Simulation summary

Na2Te7 in #148; r2SCAN+rVV10; relative mass taken up as O2 in the first step 5.1 %
CdCN2 (cadmium carbodiimide) in #146; r2SCAN+rVV10; relative mass taken up as O2 in the first step 31.5 %
NaBaAs in #62; r2SCAN+rVV10; relative mass taken up as O2 in the first step 2.3 %
Ge2As2Te in Cmc21; r2SCAN+rVV10; relative mass taken up as O2 in the first step 7.6 %
RbSbTe2 in #15; r2SCAN+rVV10; relative mass taken up as O2 in the first step 2.5 %